DFT results

According to PET-MAD-S 1.6 (machine-learned potential), vanadium chloride (V2Cl) [C222] has a unit cell volume (6 atoms) of 89.71 Å³. At the GGA-PBE level, YFe3 [R-3m] shows a cell volume (hexagonal axes, Z = 9) of 544.2 Å³ and a volume per atom of 15.12 Å³. At the r2SCAN+rVV10 level, ABW-type LiZnPO4·H2O shows a conventional cell volume of 414.8 Å³ and a number of atoms in the cell of 40. According to r²SCAN, LaCoAl6 [P4/mmm] has a unit cell volume of 148.1 Å³, a number of formula units Z of 1 and a volume per atom of 18.52 Å³. According to r2SCAN+D4, B6P [R-3m] has a unit-cell volume (hexagonal axes) of 363.3 Å³ and a number of atoms in the cell of 42. At the HSE level, intermetallic CaY3Pt4Mg2 [C2] shows a unit cell volume (Z = 2) of 433.1 Å³. According to GGA-PBEsol, intermetallic Na2In3Sn2Pb [Pmmm] (remark: doubtful: the cell isn't fully relaxed) has a conventional cell volume (Z = 1) of 210.2 Å³. At the PET-OMAD-S (machine-learned potential) level, tantalum niobium phosphide (TaNbP2) [P-6m2] shows a unit cell volume (4 atoms) of 61.95 Å³. At the r2SCAN+U level, CaMnSi2O6 [C2/c] shows a unit cell volume (40 atoms) of 462.8 Å³. At the GGA-PBEsol level, Ta4Ir [I4/m] shows a cell volume V of 168.2 Å³ and a number of formula units Z of 2. At the DFT-LDA level, Cu2Ga2SSe3 [C2] shows a cell volume of 323.9 Å³ and a number of formula units Z of 2. According to MACE-MPA-0 (machine-learned potential), cerium platinum silicide (CePt2Si2) [P4/nmm] has a conventional cell volume of 179.0 Å³ and a number of atoms in the cell of 10.